r2SCAN+rVV10 predicts that SrO2 (space group C2/c) has a volume of the conventional unit cell (Z = 4) of 175.1 Å³ and a volume per atom of 14.59 Å³.
GGA-PBE gives the yttrium telluride YTe (space group Cmcm) a volume of the conventional unit cell (8 atoms) of 270.5 Å³ and a volume per atom of 33.81 Å³.
SOGGA predicts that the cadmium gallium bismuth telluride CdGa₄Bi₄Te (space group R3m) has a unit cell volume (hexagonal axes) of 953.7 Å³ and a number of atoms in the cell of 30.
vdW-DF2 predicts that SrCd4Se2S3 (space group Immm) has a volume of the unit cell (Z = 2) of 509.3 Å³.
LDA gives intermetallic MgYCo₄ (space group F-43m) (remark: doubtful) a volume of the conventional unit cell (Z = 4) of 312.0 Å³.
GGA-PBE gives the lanthanum germanide La₂Ge (space group P6₃/mmc) a conventional cell volume (Z = 2) of 171.0 Å³.
r²SCAN predicts that the titanium vanadium platinum nitride TiV₂PtN (space group P4/mmm) has a cell volume (5 atoms) of 63.70 Å³.
r²SCAN gives intermetallic RbCd₂ (space group Imma) a volume of the conventional unit cell of 404.6 Å³, a number of formula units Z of 4 and a volume per atom of 33.72 Å³.
r²SCAN predicts that the indium gallium aluminum antimonide InGa₂AlSb₄ (space group C2/m) has a cell volume V of 399.3 Å³ and a number of formula units Z of 2.
r²SCAN predicts that Al6N2P3As (space group Cm) has a unit cell volume (24 atoms) of 402.1 Å³.
GGA-PBEsol predicts that ZrW3C4 (space group R-3m) has a unit cell volume (hexagonal axes) of 258.0 Å³, a number of atoms in the cell of 24 and a volume per atom of 10.75 Å³.
GGA-PBEsol predicts that In₅P₂As₃ (space group I-4m2) has a unit cell volume of 540.8 Å³ and a number of atoms in the cell of 20.